DFT results

orthorhombic BaMn$_2$PbGe (space group Cmcm) by optB88-vdW (remark: not the ground state; doubtful: it includes the strain energy of another functional's geometry) => formation energy referenced to the I4/mmm phases of BaMn$_2$Ge$_2$ and BaMn$_2$Pb$_2$ 22.69 meV per atom